| Crystal | Space group | Method | Result |
|---|---|---|---|
| Ca4LaO(BO3)3 | Cm | LDA | cell volume (36 atoms) 442.1 Å³ |
| ZnCd2MgO4 | Cmmm | PBEsol | cell volume 188.0 Å³; number of atoms in the cell 16 |
| Al3CuCo3Pt | P4mm | PBE | volume of the conventional unit cell (Z = 1) 97.71 Å³ |
| Na2KSb | Fm-3m | rSCAN | unit cell volume (16 atoms) 461.8 Å³ |
| Ta2Hf3Zn2O13 | P1 | HSE06 | volume of the conventional unit cell (Z = 1) 221.2 Å³; volume per atom 11.06 Å³ |
| Al4N2PAs | Pmm2 | TM | unit-cell volume (8 atoms) 120.1 Å³ |
| BiMgCs | P4/nmm | r2SCAN+rVV10 | conventional cell volume (6 atoms) 225.2 Å³; volume per atom 37.53 Å³ |
| Cd4SeO3 | P-43m | LAK | unit cell volume 158.5 Å³; number of atoms in the cell 8 |
| beta-Ge3N4 | P63/m | PBEsol | unit cell volume 175.8 Å³; number of atoms in the cell 14 |
| Fe3Ca | P4mm | r2SCAN | volume of the unit cell (Z = 1) 75.00 Å³ |
| MgSnO2 | P4mm | LDA | unit cell volume (Z = 1) 66.86 Å³; volume per atom 16.71 Å³ |
| Al8Rh3Ni | Pm-3m | MS-B86bl | unit cell volume 195.7 Å³; number of formula units Z 1; volume per atom 16.31 Å³ |
| ZrTiPSe2 | P2/m | r2SCAN+D3(BJ) | conventional cell volume 206.7 Å³; number of atoms in the cell 10 |
| Co2Mn | P-3m1 | PBEsol | unit cell volume (3 atoms) 29.98 Å³ |
| TiZrN2 | R-3m | r2SCAN | volume of the conventional unit cell (hexagonal axes, 12 atoms) 129.8 Å³ |
| ZrCa2O4 | I4/mmm | HSE06 | volume of the unit cell (14 atoms) 201.1 Å³ |